Simulation summary

crystal	symmetry	method	result
SiC3	R3m	MEAM (force field)	conventional cell volume (hexagonal axes, 12 atoms) 86.70 Å³
Sc2InC	R-3m	WC	conventional cell volume (hexagonal axes, 12 atoms) 217.4 Å³
Mn5Fe2Ni3	P4/mmm	SevenNet-l3i5 (machine-learned potential)	conventional cell volume (10 atoms) 115.1 Å³
AlGa3Se2S2	Pm	SCAN+rVV10	conventional cell volume 185.6 Å³; number of formula units Z 1
La4Ti3O12	R-3	r2SCANh	conventional cell volume (hexagonal axes) 697.7 Å³; number of formula units Z 3
Ru2CoNiAl2	P2/m	SevenNet-l3i5 (machine-learned potential)	conventional cell volume (Z = 1) 75.50 Å³; volume per atom 12.58 Å³
PtAl	R-3m	PET-OMat-S (machine-learned potential)	conventional cell volume (hexagonal axes) 91.22 Å³; number of atoms in the cell 6
Ga2InN3	P3m1	SevenNet-l3i5+D3(BJ) (machine-learned potential)	conventional cell volume (6 atoms) 77.49 Å³
Eu3GaO	Pm-3m	r2SCAN meta-GGA	conventional cell volume (5 atoms) 121.0 Å³
W5GeSi9	Fmm2	DFT (PBE)	conventional cell volume 831.2 Å³; number of formula units Z 4
Ba2SrNiO4	C2/c	PET-OMat-S (machine-learned potential)	conventional cell volume (32 atoms) 581.1 Å³
La2Al2Se3S	Cm	DFT (PBEsol)	conventional cell volume 373.7 Å³; number of formula units Z 2
V3Al	P4/mmm	r2SCAN+rVV10	conventional cell volume 54.31 Å³; number of atoms in the cell 4; volume per atom 13.58 Å³
pseudowollastonite-type SrSiO3	-	r2SCAN meta-GGA	conventional cell volume (60 atoms) 897.4 Å³
Pt9Sn2Sb	P4/mmm	r2SCAN meta-GGA	conventional cell volume 196.9 Å³; number of atoms in the cell 12; volume per atom 16.41 Å³
Ca2RhSi	Pmc21	r2SCAN meta-GGA	conventional cell volume (Z = 18) 1655 Å³; volume per atom 22.98 Å³